Computed values

## Hf2N2Se in P-3m1, No. 164, T = 300 K
r2SCAN results
frequency below which heat is carried (50%): 99 cm-1
frequency below which heat is carried (90%): 175 cm-1